Computed values

| crystal | system | functional | remark | ΔHf (EF = E_VBM + Eg/2) [eV] |
|---|---|---|---|---|
| tetragonal BaTiO3 | zirconium at the barium position (ZrBa), at the chemical potential limit most favorable to the defect | r2SCAN with HSE06 band edges | further charges may be stable; By its imaginary polar vibration the perfect crystal would distort at 0 K, and these numbers are for the undistorted form | -1.73 |